Calculated properties

HfTiI5Br [Cm], 1 + 1 superlattice by DFT-LDA (remark: doubtful: the k-mesh, or the interpolation on it, may be too coarse) => spin polarization near the Fermi level 49.42 %, maximum site-projected spin moment 0.545 μB
tetragonal CaFeO₂ [P4/mmm, #123], at 4 GPa by DFT (PBEsol) => spin polarization near the Fermi level -56.14 %, maximum site-projected spin moment 2.552 μB
rhombohedral Cu₂Ti₃CrS₈ [R-3m, #166], neutral Cu on the Ti site, 28-atom cell by r2SCAN meta-GGA (remark: not the ground state; doubtful) => spin polarization near the Fermi level 10.67 %, M_tot per cell 4.772 μB
tetragonal RhCo₂Ni₃Al₆ [P4mm, #99] by DFT (PBEsol) (remark: doubtful) => spin polarization near the Fermi level 2.43 %
tetragonal Pd₄Ni(001) surface [I4/mmm, #139], 9.3 Å film by DFT (PBEsol) => spin polarization near the Fermi level -38.51 %
tetragonal HfVNi₂Ge₄ [P4mm, #99], on the lattice of HfTiNi2Ge4 by r2SCAN meta-GGA => spin polarization near the Fermi level -23.81 %, maximum site-projected spin moment 1.241 μB